Simulation summary

Crystal  Symmetry  System  Theory  Remark  Result
CuGePS  R3m  nitrogen-for-sulfur substitution, defect formation energy minimized over growth conditions  r2SCAN with HSE06 band edges  -  formation energy with Fermi level in mid gap 2.30 eV
SeTeW  P-6m2  -  HSE06+D3(BJ)  doubtful: it includes the strain energy of another functional's geometry  energy relative to the C2/m order with 65% unlike pairs 13.74 meV/atom
Cs3O8P2Sc  P-3m1  -  r2SCAN  without LO-TO splitting  highest zone-center phonon frequency 1093 cm-1
Ruddlesden–Popper Nd2O5S2Ti2  -  -  r2SCAN shifted to the HSE06 gap  -  refractive index at 589 nm (across c) 2.50; refractive index at 589 nm (along c) 2.53
Pm-3m YbPd(111) on I4/mcm CuAl2(110)  -  -  r2SCAN+rVV10  -  work of separation 3.17 J/m²; shortest distance across 2.57 Å
BaPtSn3  I4mm  -  PBEsol+SOC  -  plasma energy 3.9 eV; root mean square Fermi speed 0.69 ×10⁶ m/s; coupling weighted logarithmic mean phonon energy 10 meV; coupling weighted root mean square phonon energy 12 meV; lambda times mean square phonon energy 47 meV²; phonon energy below which half of lambda lies 10 meV
Ti0.381Ge0.619O2  P42/mnm  random mixed crystal  HSE06  -  calculated band gap with spin-orbit coupling 3.49 eV
Sn2Ta(011) surface  Fddd  top layer Sn, then Ta  r2SCAN  -  tensile surface stress averaged over directions 1.4 N/m
Nb4Ta4W  I4/mmm  spin-orbit: if heavy  the bands' velocities (r2SCAN, with PBEsol's spin-orbit correction)  -  plasma energy in r2SCAN, with any correction for spin-orbit coupling 6.21 eV
Mg2C3  C2/m  -  r2SCAN  -  electron density of states mass 0.53 m_e; effective density of conduction states at 300 K 9.7e+18 per cm³; distance to the next conduction band 0.49 eV; hole mass 1.2 m_e; hole density of states mass 2.2 m_e; effective density of valence states at 300 K 8.4e+19 per cm³
Bi2O5V  Cmc21  -  PBEsol  -  net magnetic moment 0.12 μB/atom
ordered BiSI0.5Cl0.5  Pmm2  -  r2SCAN+rVV10  -  field gradient Vzz (I) -35.7 ×10²¹ V/m²; field gradient's asymmetry (I) 0.36; quadrupole coupling size (I) 593 MHz; highest NQR line (I) 174 MHz; field gradient Vzz (Cl) -8.40 ×10²¹ V/m²; field gradient's asymmetry (Cl) 0.39